First-principles data

With r²SCAN+U, we obtain for orthorhombic Ca3Cu2V3O12 (Fddd) a net moment of 0.05 μB/atom. With r2SCAN, we obtain for orthorhombic Sr2Ta2O7 (Cmcm) a net moment of 0.00 μB/atom. Calculations on triclinic C14H8CuN6O2 (P-1) (at 3 GPa) with PBEsol+D3(BJ) yield a net moment of 0.03 μB/atom. Calculations on trigonal CsCaNpCl6 (P-31c) with r²SCAN+rVV10 yield a net moment of 0.44 μB/atom.